Calculated properties

* Ag2Ga [Cmcm]: DFT-r2SCAN energy above hull 24 meV/atom, cohesive energy 2.85 eV/atom, states at Fermi level 0.27 per eV per atom, unenhanced Sommerfeld coefficient 1.89 mJ/(mol K²), density 9.35 g/cm³